First-principles data

formula & symmetry & method & remark & result \\
\hline
Sr2YIrO6 & P21/c & r²SCAN & - & maximum atomic magnetic moment μ$_{max}$ 0.86 Bohr magnetons; μ_0M_s 0.17 T; magnitude of the spin polarization at the Fermi level 100 %; E(lowest non-FM order) − E(FM) 12 meV per magnetic atom \\
Cs2Mn3Ag14 & R-3m & r²SCAN & - & maximum atomic magnetic moment μ$_{max}$ 4.27 Bohr magnetons; μ_0M_s 0.38 T; magnitude of the spin polarization at the Fermi level 26 %; E(lowest non-FM order) − E(FM) 13 meV per magnetic atom \\
F$_6$MoNaRb$_2$ & Fm$\bar{3}$m & r²SCAN+U & the magnetic order is undecided & maximum atomic magnetic moment μ$_{max}$ 1.74 Bohr magnetons; μ_0M_s 0.22 T; E(lowest non-FM order) − E(FM) 0.0 meV per magnetic atom \\
CuCrO4 & P4/nmm & r²SCAN+U & - & maximum atomic magnetic moment μ$_{max}$ 0.61 Bohr magnetons; μ_0M_s 0.00 T; E(lowest non-FM order) − E(FM) -9.5 meV per magnetic atom \\
Fe$_3$V & P4$_2$/mnm & r²SCAN & - & maximum atomic magnetic moment μ$_{max}$ 2.68 Bohr magnetons; μ_0M_s 1.37 T; magnitude of the spin polarization at the Fermi level 5 % \\
Co$_3$MnO$_4$ & Cmmm & r²SCAN+U & - & maximum atomic magnetic moment μ$_{max}$ 4.20 Bohr magnetons; μ_0M_s 0.00 T; E(lowest non-FM order) − E(FM) -71 meV per magnetic atom \\
BrFeO$_3$Sr$_2$ & P4/nmm & r²SCAN+U & - & maximum atomic magnetic moment μ$_{max}$ 3.77 Bohr magnetons; μ_0M_s 0.00 T; E(lowest non-FM order) − E(FM) -183 meV per magnetic atom \\
Br$_3$InMn & Pnma & r²SCAN+U & - & maximum atomic magnetic moment μ$_{max}$ 4.54 Bohr magnetons; μ_0M_s 0.00 T; E(lowest non-FM order) − E(FM) -1 meV per magnetic atom \\